chalcopyrite ZnSnSb₂(110) with a chalcopyrite AgAlTe₂(110) overlayer was studied in HSE06 hybrid DFT (remark: not checked against measurements), where its valence band discontinuity ΔE_v (positive if higher in the film) equals -0.89 eV and its conduction band discontinuity ΔE_c (positive if higher in the film) equals 0.71 eV.
Within r2SCAN+rVV10 with HSE06 band edges, cubic GaN(110) with a cubic BP(110) overlayer is found to have a valence band discontinuity ΔE_v (positive if higher in the film) of 2.02 eV.